We ran PBEsol on Li₂PtP (space group P6₃/mmc) and found that its total magnetic moment is 0.00 μB per formula unit.
We ran r2SCAN+U on MnRuO4 (space group P21/c) and found that its total magnetic moment is 0.00 μB per formula unit.
We ran r2SCAN on L12 PtNi₃ and found that its total magnetic moment is 2.84 μB per formula unit.
When Cd₂ZnGaSi₂As₅S (space group P1) is calculated with HSEsol, the total magnetic moment is 0.00 μB per formula unit.